NiW3B4 in Cm, #8 by r²SCAN+rVV10 (remark: doubtful: the cell and its end members may not have kept one structure) → energy of mixing ΔE_mix (reference states: WB and NiB, both in space group Cmcm) 70.27 meV atom⁻¹
Mo2GaSi in P63/mmc, #194 by r²SCAN → enthalpy of formation 0.08 eV/atom
LiNbO3-type magnesium metatitanate in R3c, #161, Mg vacancy (V_Mg), under the most favorable growth conditions for the defect by r²SCAN with HSE06 band edges → formation energy at the VBM for charge state +2 1.94 eV, formation energy at the VBM for charge state +1 3.03 eV, formation energy at the VBM for charge state -2 6.94 eV
Ag2In2SiS6 in Cc, #9, CB electrons by r²SCAN + spin-orbit coupling → Seebeck coefficient (1e+18 cm⁻³ doping, 900 K) -463 μV/K, Seebeck coefficient (1e+19 cm⁻³ doping, 900 K) -270 μV/K, Seebeck coefficient (1e+20 cm⁻³ doping, 900 K) -109 μV/K
Co2PdPt4Cu in P4mm, #99 by r²SCAN → absolute value of eQV_zz/h at the copper nucleus 2.16 MHz, max. NQR freq. (Cu) 1.08 MHz
LaSb3O9 in Cmcm, #63 by r²SCAN → rms displacement of La along the a axis at 298 K 0.108 Å, √⟨u_b²⟩ of La at 298 K 0.073 Å, rms displacement of La along c at 298 K 0.063 Å, rms displacement of Sb along the a axis at 298 K 0.056 Å, √⟨u_b²⟩ of Sb at 298 K 0.054 Å, rms displacement of Sb along c at 298 K 0.055 Å
BaMgH3F in Cmcm, #63 by r²SCAN → electron density-of-states effective mass 0.50 m₀, conduction band effective density of states N_c at 300 K 8.9e+18 per cm³, gap to the next-higher conduction band 1.00 eV, effective hole mass 0.69 m₀, density-of-states mass m_d* for holes 0.67 m₀, N_v at 300 K 1.4e+19 per cm³
K2NpTaO6 in Fm-3m, #225 by r²SCAN+U → potassium electric field gradient (V_zz) 0.093 ×10²¹ V/m², potassium electric field gradient (EFG) asymmetry parameter 0.00, absolute value of eQV_zz/h at the potassium nucleus 0.136 MHz, max. NQR freq. (K) 0.068 MHz, tantalum electric field gradient (V_zz) 0.81 ×10²¹ V/m², tantalum electric field gradient (EFG) asymmetry parameter 0.00
Cs2AgGa3F12 in R-3m, #166 by r²SCAN → calculated min. direct gap 3.35 eV
Ba2SrPd4Sn3 in P-4m2, #115 by r²SCAN → width of the energy range where the principal components of Re ε differ in sign 0.00 eV, mean imaginary dielectric constant ε₂ due to interband transitions at wavelengths of 800 to 2500 nm 31
Nd2Ti3O8Cl2 in Pbcn by r²SCAN → VB1–VB2 splitting 0.00 eV
SrPtGe2 in R-3m by r²SCAN → ρ_calc 8.124 g/cm^3, mean NN distance 2.721 Å, a-axis length 4.232 Å, c 16.92 Å, mean Sr-site bond distance (CN = 6) 3.166 Å